Simulation summary

monoclinic Nb$_{2}$VWAl$_{2}$ [C2/m, no. 12] / N12 / volume of the conventional unit cell: 189.0 Å³ / number of formula units Z: 2 / volume per atom: 15.75 Å³
ZrTiCl8 [P2] / PBE+D3(BJ) / volume of the conventional unit cell: 261.8 Å³ / number of formula units Z: 1